Au4Zn (R-3m) was studied in DFT (PBE), where its volume of the unit cell (hexagonal axes) equals 260.4 Å³, its number of atoms in the cell equals 15 and its volume per atom equals 17.36 Å³.
orthorhombic In2Sc3N5 (Immm) was studied in DFT (PBEsol), where its unit cell volume equals 234.4 Å³ and its number of formula units Z equals 2.
Within r²SCAN+rVV10, orthorhombic SnPd3La4 (Pmm2) is found to have a unit cell volume of 215.8 Å³ and a number of formula units Z of 1.
Within r²SCAN+rVV10, orthorhombic Bi2ZnMgRb2 (Ibam) is found to have a unit cell volume (24 atoms) of 806.2 Å³.
Within SevenNet-0+D3(BJ) (machine-learned potential), monoclinic Ag2CaSrO4 (C2/m) is found to have a unit cell volume (32 atoms) of 460.6 Å³ and a volume per atom of 14.40 Å³.
Within DFT (r2SCAN), rhombohedral Mg15Ca2Ba2 (R-3m) is found to have a unit cell volume (hexagonal axes, Z = 3) of 1619 Å³.
PbSi4 (I-4m2) was studied in DFT (PBE), where its unit cell volume (Z = 4) equals 476.6 Å³ and its volume per atom equals 23.83 Å³.
rhombohedral Sn4PbSe5 (R-3m) was studied in DFT (PBEsol), where its cell volume (hexagonal axes) equals 801.8 Å³ and its number of formula units Z equals 3.